{"formula": "orthorhombic (H3O)LiSO4", "sg": "Pna21, orthorhombic", "case": "p-type transport", "xc": "HSE06 + SOC", "remark": "The holes are so heavy that they may hop rather than move in bands, which the calculation assumes", "900 K Seebeck coefficient when doped to 1e+18 carriers per cubic centimeter [μV K⁻¹]": 864, "900 K Seebeck coefficient when doped to 1e+19 carriers per cubic centimeter [μV K⁻¹]": 665, "900 K Seebeck coefficient when doped to 1e+20 carriers per cubic centimeter [μV K⁻¹]": 467, "900 K Seebeck coefficient when doped to 1e+21 carriers per cubic centimeter [μV K⁻¹]": 268}
{"formula": "anti-Ruddlesden-Popper Ba4Sb2O", "sg": "I4/mmm", "xc": "r2SCAN+rVV10", "electron DOS effective mass [mₑ]": 0.29, "CB effective density of states at room temperature [per cm³]": 3.9e+18, "energy distance from the lowest conduction band to the next [eV]": 0.43, "hole mass [mₑ]": 0.37, "hole DOS mass mdh [mₑ]": 1.0, "effective DOS Nv (T = 300 K) [per cm³]": 2.6e+19}
{"formula": "orthorhombic Sr2P3", "sg": "Pnna, orthorhombic", "xc": "DFT (r2SCAN)", "reflectance trough wavelength [nm]": 480, "reflectance at the dip [%]": 26}
{"formula": "orthorhombic BeGa2SiN4", "sg": "Pmn21, orthorhombic", "xc": "DFT (r2SCAN)", "atomic volume [Å^3/atom]": 9.8}